DFT results

MgZrTi2N in P4/mmm by r²SCAN => energy above the convex hull 113 meV per atom, cohesive energy per atom 5.08 eV/atom, electronic DOS g(E_F) 0.66 per eV per atom, unenhanced Sommerfeld coefficient γ 7.80 mJ/(mol K²), crystallographic density D_x 4.71 g/cm3